| Formula | Space group | Functional | Result |
|---|---|---|---|
| RaCuTeF | P4/nmm | PBEsol | theoretical density 7.75 g/cc |
| RbPbCl3 | P63 | r²SCAN+rVV10 | theoretical density 3.60 g/cc; ΔE vs. competing phases 91 meV atom⁻¹; cohesive energy (E_coh) 3.30 eV per atom |